Computed values

When NaBa2CaH7 [P1] is calculated with r2SCAN, the conventional cell volume is 184.6 Å³ and the number of atoms in the cell is 11.
When tetragonal AsInS4 [I-4] is calculated with r2SCAN+rVV10, the conventional cell volume (12 atoms) is 303.5 Å³.
When tetragonal MoPt4 [I4/m] is calculated with MEAM (force field), the volume of the unit cell (Z = 2) is 149.0 Å³.
When rhombohedral PtTe [R-3m] is calculated with revTPSS, the unit cell volume (hexagonal axes, 12 atoms) is 273.7 Å³.
When YMn2B6 [Immm] is calculated with SevenNet-l3i5 (machine-learned potential), the unit cell volume (Z = 2) is 165.3 Å³ and the volume per atom is 9.184 Å³.
We ran r2SCAN on SrMg2Zr2O7 [Imm2] and found that its cell volume is 303.2 Å³ and its number of formula units Z is 2.
We ran vdW-DF3-opt2 on trigonal beryllium chloride (BeCl2) [P-3m1] and found that its conventional cell volume (Z = 1) is 51.24 Å³.
We ran r2SCAN-L on cubic CrGaMn2 [Fm-3m] (remark: doubtful) and found that its unit cell volume is 217.9 Å³ and its number of atoms in the cell is 16.